Simulation summary

r2SCAN meta-GGA predicts that TbMgAl6 (Fm-3m, #225) has a ρ of 3.92 g/cc, a formation energy with respect to competing phases of 72 meV atom⁻¹ and an electronic density of states at the Fermi level N(E_F) of 0.31 per eV per atom.

r2SCAN meta-GGA predicts that ScMgRu2 (Fm-3m, #225) has a ρ of 7.22 g/cc, a formation energy with respect to competing phases of 198 meV atom⁻¹, a cohesion energy of 4.73 eV atom⁻¹ and an electronic density of states at the Fermi level N(E_F) of 0.86 per eV per atom.

r2SCAN meta-GGA gives TlBaBr3 (Pnma) a ρ of 5.22 g/cc, a formation energy with respect to competing phases of 23 meV atom⁻¹ and a cohesion energy of 3.52 eV atom⁻¹.

r²SCAN+rVV10 predicts that rubidium tetraborate (Rb2B4O7) (Fdd2, #43) has a ρ of 2.99 g/cc and a cohesion energy of 6.15 eV atom⁻¹.

When ScBO3 (calcite, R-3c) is measured, the density is 3.47 g/cm³ (X-ray). r2SCAN meta-GGA gives scandium borate (ScBO3) (Cmc21, #36) a ρ of 3.00 g/cc and a cohesion energy of 6.93 eV atom⁻¹.

r2SCAN meta-GGA predicts that ordered RuSe0.5S1.5 (P21, #4) has a ρ of 6.69 g/cc, a formation energy with respect to competing phases of 25 meV atom⁻¹ and a cohesion energy of 4.63 eV atom⁻¹.

r²SCAN+rVV10 gives Ac4BiSb3O4 (Pm, #6) a ρ of 8.29 g/cc, a formation energy with respect to competing phases of 13 meV atom⁻¹ and a cohesion energy of 5.59 eV atom⁻¹.

r2SCAN meta-GGA gives Sc3OsAl5 (P-62m, #189) a ρ of 4.66 g/cc, a formation energy with respect to competing phases of 96 meV atom⁻¹, a cohesion energy of 4.77 eV atom⁻¹ and an electronic density of states at the Fermi level N(E_F) of 0.43 per eV per atom.